First-principles data

With PBEsol with spin–orbit coupling, we obtain for HfMoP (P-62m, No. 189) a phonon energy below which half of the resistivity at 77 K lies of 16 meV.
Calculations on PS$_{2}$Sc$_{4}$Se (P2/m, No. 10) (biaxial ε$_{∥}$ = -1%, (100) plane) with r2SCAN yield a volume of 18.5 Å³ per atom.